First-principles data

DFT (r2SCAN) run on K2Ni2USe4 [P-1] finished: potassium electric field gradient (V_zz) = -1.16 ×10²¹ V/m², asymmetry parameter η of the K EFG tensor = 0.30, abs(C_Q) for K = 1.70 MHz, highest zero-field quadrupole resonance frequency of the K nuclei = 0.861 MHz, nickel electric field gradient (V_zz) = -5.35 ×10²¹ V/m², asymmetry parameter η of the Ni EFG tensor = 0.62
r2SCAN+rVV10 run on C4H20N4O6P2Zn [P2_1/c] finished: zinc electric field gradient (V_zz) = -5.09 ×10²¹ V/m², asymmetry parameter η of the Zn EFG tensor = 0.81, abs(C_Q) for Zn = 15.0 MHz, highest zero-field quadrupole resonance frequency of the Zn nuclei = 4.10 MHz, phosphorus electric field gradient (V_zz) = -0.73 ×10²¹ V/m², asymmetry parameter η of the P EFG tensor = 0.90
r2SCAN+rVV10 run on Zr2SiAsSe2 [P-4m2] finished: zirconium electric field gradient (V_zz) = 2.18 ×10²¹ V/m², asymmetry parameter η of the Zr EFG tensor = 0.14, abs(C_Q) for Zr = 9.29 MHz, highest zero-field quadrupole resonance frequency of the Zr nuclei = 2.78 MHz, silicon electric field gradient (V_zz) = -6.93 ×10²¹ V/m², asymmetry parameter η of the Si EFG tensor = 0.00
DFT (r2SCAN) run on SrNi3In2 [P6/mmm] finished: strontium electric field gradient (V_zz) = 3.50 ×10²¹ V/m², asymmetry parameter η of the Sr EFG tensor = 0.00, abs(C_Q) for Sr = 25.8 MHz, highest zero-field quadrupole resonance frequency of the Sr nuclei = 4.30 MHz, nickel electric field gradient (V_zz) = 0.13 ×10²¹ V/m², asymmetry parameter η of the Ni EFG tensor = 0.02
DFT (r2SCAN) run on stannite Cu2CdSnS4 [I-42m] finished: copper electric field gradient (V_zz) = -0.31 ×10²¹ V/m², asymmetry parameter η of the Cu EFG tensor = 0.00, abs(C_Q) for Cu = 1.67 MHz, highest zero-field quadrupole resonance frequency of the Cu nuclei = 0.834 MHz, cadmium electric field gradient (V_zz) = 1.45 ×10²¹ V/m², asymmetry parameter η of the Cd EFG tensor = 0.00
r2SCAN+rVV10 run on MgCdZn2Te4 [I-42m] finished: magnesium electric field gradient (V_zz) = -0.46 ×10²¹ V/m², asymmetry parameter η of the Mg EFG tensor = 0.00, abs(C_Q) for Mg = 2.21 MHz, highest zero-field quadrupole resonance frequency of the Mg nuclei = 0.663 MHz, cadmium electric field gradient (V_zz) = -1.98 ×10²¹ V/m², asymmetry parameter η of the Cd EFG tensor = 0.00
DFT (r2SCAN) run on ordered Sr0.5Ca0.5Al [Amm2] finished: strontium electric field gradient (V_zz) = -1.49 ×10²¹ V/m², asymmetry parameter η of the Sr EFG tensor = 0.44, abs(C_Q) for Sr = 11.0 MHz, highest zero-field quadrupole resonance frequency of the Sr nuclei = 1.80 MHz, calcium electric field gradient (V_zz) = -0.07 ×10²¹ V/m², asymmetry parameter η of the Ca EFG tensor = 0.72
DFT (r2SCAN) run on Ra2PaAmO6 [Fm-3m] finished: radium electric field gradient (V_zz) = -1.17 ×10²¹ V/m², asymmetry parameter η of the Ra EFG tensor = 0.00, oxygen electric field gradient (V_zz) = -2.10 ×10²¹ V/m², asymmetry parameter η of the O EFG tensor = 0.08, abs(C_Q) for O = 1.30 MHz, highest zero-field quadrupole resonance frequency of the O nuclei = 0.390 MHz
DFT (r2SCAN) run on Mg2Pd2Pt4B [I4/mmm] finished: boron electric field gradient (V_zz) = 0.55 ×10²¹ V/m², asymmetry parameter η of the B EFG tensor = 0.00, abs(C_Q) for B = 0.544 MHz, highest zero-field quadrupole resonance frequency of the B nuclei = 0.272 MHz
DFT (r2SCAN) run on In2Ta3S6 [R32] finished: indium electric field gradient (V_zz) = -5.47 ×10²¹ V/m², asymmetry parameter η of the In EFG tensor = 0.00, abs(C_Q) for In = 102 MHz, highest zero-field quadrupole resonance frequency of the In nuclei = 17.0 MHz, sulfur electric field gradient (V_zz) = 2.29 ×10²¹ V/m², asymmetry parameter η of the S EFG tensor = 0.59
DFT (r2SCAN) run on Sc6PtGe2Se3 [C2/m] finished: germanium electric field gradient (V_zz) = 2.31 ×10²¹ V/m², asymmetry parameter η of the Ge EFG tensor = 0.62, abs(C_Q) for Ge = 10.9 MHz, highest zero-field quadrupole resonance frequency of the Ge nuclei = 1.77 MHz
DFT (r2SCAN) run on YIrZn [P-62m] finished: yttrium electric field gradient (V_zz) = -3.14 ×10²¹ V/m², asymmetry parameter η of the Y EFG tensor = 0.68, zinc electric field gradient (V_zz) = -2.11 ×10²¹ V/m², asymmetry parameter η of the Zn EFG tensor = 0.68, abs(C_Q) for Zn = 6.22 MHz, highest zero-field quadrupole resonance frequency of the Zn nuclei = 1.74 MHz
DFT (r2SCAN) run on CuInHfSeS2 [Cmcm] finished: copper electric field gradient (V_zz) = 1.29 ×10²¹ V/m², asymmetry parameter η of the Cu EFG tensor = 0.19, abs(C_Q) for Cu = 6.85 MHz, highest zero-field quadrupole resonance frequency of the Cu nuclei = 3.44 MHz, indium electric field gradient (V_zz) = -3.31 ×10²¹ V/m², asymmetry parameter η of the In EFG tensor = 0.92
r2SCAN+rVV10 run on Li2Y2PaSe6 [C2/m] finished: lithium electric field gradient (V_zz) = 0.017 ×10²¹ V/m², asymmetry parameter η of the Li EFG tensor = 0.04, abs(C_Q) for Li = 0.016 MHz, highest zero-field quadrupole resonance frequency of the Li nuclei = 0.008 MHz, yttrium electric field gradient (V_zz) = 1.95 ×10²¹ V/m², asymmetry parameter η of the Y EFG tensor = 0.28
DFT (r2SCAN) run on BaIr2GeAs [I4mm] finished: barium electric field gradient (V_zz) = -9.74 ×10²¹ V/m², asymmetry parameter η of the Ba EFG tensor = 0.00, abs(C_Q) for Ba = 55.6 MHz, highest zero-field quadrupole resonance frequency of the Ba nuclei = 27.8 MHz, germanium electric field gradient (V_zz) = -2.36 ×10²¹ V/m², asymmetry parameter η of the Ge EFG tensor = 0.00
r2SCAN+rVV10 run on NHS2O4Cl2 [P21/c] finished: nitrogen electric field gradient (V_zz) = -11.0 ×10²¹ V/m², asymmetry parameter η of the N EFG tensor = 0.45, abs(C_Q) for N = 5.45 MHz, highest zero-field quadrupole resonance frequency of the N nuclei = 4.70 MHz, hydrogen electric field gradient (V_zz) = 2.97 ×10²¹ V/m², asymmetry parameter η of the H EFG tensor = 0.22